{"formula": "monoclinic Ca1 Na5 P4 Ta1", "sg": "Cc", "xc": "r²SCAN+SOC", "r2SCAN gap with SOC [eV]": 1.72}
{"formula": "C17H15FO3S", "sg": "P-1", "xc": "r²SCAN+SOC", "r2SCAN gap with SOC [eV]": 3.37}
{"formula": "trigonal Br3 I4 Se1 Ta3", "sg": "P3m1", "xc": "r²SCAN+SOC", "r2SCAN gap with SOC [eV]": 0.92}
{"formula": "C12H21ClO3Sn2", "sg": "P-1", "xc": "r²SCAN+SOC", "r2SCAN gap with SOC [eV]": 4.53}
{"formula": "orthorhombic Ba2 Ga1 La1 Se5", "sg": "Cmc2₁", "xc": "r²SCAN+SOC", "r2SCAN gap with SOC [eV]": 1.19}
{"formula": "Pb3Te2Cl2", "sg": "C2/m", "xc": "r²SCAN+SOC", "r2SCAN gap with SOC [eV]": 0.69}